1. PtZnAs (F-43m): r2SCAN solar absorption efficiency of a flat surface 43 %, Q_LSP (−ε′/ε″) at 633 nm 0.05, optical reflectivity at a wavelength of 633 nm 49 %, light transmittance τ_v of a layer of thickness 10 nm under daylight illumination 34 %
2. La2ThO4Te (P4/nmm): r2SCAN E_form -3.62 eV atom⁻¹
3. GaPO4 (I-4): r2SCAN+rVV10 theoretical density 3.18 g/cm^3, ΔE vs. competing phases 20 meV/atom, atomization energy per atom 5.32 eV atom⁻¹; vs observed: GaPO4 (α-quartz homeotype, P3121): density 3.57 g/cm³ (single crystal, 298 K)
4. β-NaN3: LDA (remark: without LO-TO splitting) highest-frequency Γ mode without LO–TO splitting 2302 cm-1